r2SCAN+U gives ZnMoO3 (C2/c) a compression modulus of 208 GPa.
MACE-MPA-0 (machine-learned potential) gives Ni5Cu7 (P3m1) a compression modulus of 155 GPa.
r2SCAN+U gives Ti2SnTaO8 (Cmmm) a compression modulus of 228 GPa.
DFT (r2SCAN) gives MgZr5P6 (C2/m) a compression modulus of 128 GPa.
DFT (r2SCAN) predicts that SrLaIr4Ge4 (P4/mmm) has a compression modulus of 122 GPa.
DFT-PBEsol gives MgRhNiIn (F-43m) a compression modulus of 139 GPa.
DFT (r2SCAN) gives Ba6PtAu2Zn (R3) a compression modulus of 19 GPa.
r2SCAN+rVV10 predicts that Nb2Se9 (P-1) has a compression modulus of 22 GPa.
DFT-PBEsol gives NaYIn2I6 (R3) a compression modulus of 14 GPa.
PET-MAD-S 1.6 (machine-learned potential) gives K2PtF6 (Fm-3m) a compression modulus of 23 GPa.
r2SCAN+rVV10 gives SbTe2Se6 (P-1) a compression modulus of 13 GPa.
DFT (r2SCAN) gives MoSb2S (P-1) a compression modulus of 48 GPa.